Computed values

Task: estimate the r2SCAN meta-GGA result for A15 Nb3Si [Pm-3n].
Answer: ρ × λ 9.5 10⁻¹⁶ Ω m², ρ<sub>0λ</sub> along the optimal transport axis 9.5 10⁻¹⁶ Ω m², resistivity × electron MFP, worst axis 9.5 10⁻¹⁶ Ω m² and majority-minus-minority spin polarisation of the current 0.00 %